DFT results

HfPt6Sn in No. 225
functional: DFT-PBE
net magnetic moment: 0.00 μB/formula unit

indium arsenate (InAsO4) in No. 63
functional: r2SCAN+rVV10
net magnetic moment: 0.00 μB/formula unit

defect chalcopyrite CdIn2Te4 in I-4
functional: hybrid DFT (HSE06)
net magnetic moment: 0.00 μB/formula unit

Fe2Co4InPb in No. 166
functional: DFT (r2SCAN)
remark: another spin order may be lower
net magnetic moment: 11.22 μB/formula unit

MgZnO2 in No. 156
functional: B3LYP
net magnetic moment: 0.00 μB/formula unit

MoTa3O8 in No. 8
functional: DFT-PBE
remark: another spin order may be lower
net magnetic moment: 2.10 μB/formula unit

Sr2UCoO6 in No. 225
functional: PBEsol+U
remark: another spin order may be lower
net magnetic moment: 3.0 μB/formula unit

Ru2HfIn in No. 225
functional: DFT (r2SCAN)
net magnetic moment: 0.00 μB/formula unit

spinel Li2MgTi3O8
functional: DFT (r2SCAN)
net magnetic moment: 0.00 μB/formula unit

Fe2Ni3Cu in No. 123
functional: OFR2
remark: another spin order may be lower
net magnetic moment: 6.82 μB/formula unit

Sr2AsI in No. 166
functional: HSEsol
net magnetic moment: 0.00 μB/formula unit

rhombohedral bismuth ferrite in No. 161
functional: RPBE
remark: in its own antiferromagnetic order
net magnetic moment: 0.00 μB/formula unit

Sr4Cr6WO16 in No. 5
functional: DFT (r2SCAN)
net magnetic moment: 0.00 μB/formula unit

NaCl-type AmAs
functional: rVV10
remark: another spin order may be lower
net magnetic moment: 6.01 μB/formula unit

Ce3BiO4 in No. 123
functional: r2SCAN+U
net magnetic moment: 2.13 μB/formula unit

LiBaVCl6 in No. 149
functional: r2SCAN+U+rVV10
net magnetic moment: 2.00 μB/formula unit

NaHoO2 in R-3m
functional: DFT (r2SCAN)
remark: other calculations of this phase find no net moment
net magnetic moment: 4.0 μB/formula unit

Ca2LaAgF8 in No. 139
functional: r2SCAN+rVV10
net magnetic moment: 0.00 μB/formula unit

Zn4CO in No. 164
functional: DFT (r2SCAN)
net magnetic moment: 0.00 μB/formula unit

AgCrTiS4 in No. 74
functional: DFT (r2SCAN)
net magnetic moment: 0.00 μB/formula unit

GaAl3O6 in P-1
functional: r2SCAN+rVV10
net magnetic moment: 0.00 μB/formula unit

B2 uranium antimonide
functional: PBEsol+SOC
net magnetic moment: 2.55 μB/formula unit

Bi4MnSe7 in Cm
functional: r2SCAN+rVV10
net magnetic moment: 0.00 μB/formula unit

AgAl3As2Se2 in No. 115
functional: r2SCAN+rVV10
net magnetic moment: 0.00 μB/formula unit